r²SCAN run on KNa2NiO3 in Cmcm, orthorhombic finished: theoretical k-mesh bandgap (can be wider than the actual bandgap, values under 0.1 eV given as 0) = 1.21 eV